We ran r2SCAN on MgAg5Zn4 (C2/m) and found that its net moment is 0.00 μB per atom.

We ran r2SCAN on RbCuSe2 (Cmcm) and found that its net moment is 0.00 μB per atom.

When BaNi2SiP3 (P42/mmc) is calculated with r2SCAN, the net moment is 0.00 μB per atom.

When NbTeICl2 (P2/c) is calculated with r2SCAN+D4, the net moment is 0.00 μB per atom.

When KIrAs (P4/nmm) is calculated with r2SCAN+rVV10, the net moment is 0.00 μB per atom.

In experiments on TmCuAl (P-62m), the saturation moment per atom is 1.57 μB (Fe2P type, printed per rare-earth atom). When TmCuAl (P-62m) is calculated with r2SCAN (remark: 4f moments left out), the net moment is 0.00 μB per atom.

We ran r2SCAN on V2BeB3 (P63/mmc) and found that its net moment is 0.00 μB per atom.

When CoSb3 (Im-3) is calculated with r2SCAN, the net moment is 0.00 μB per atom.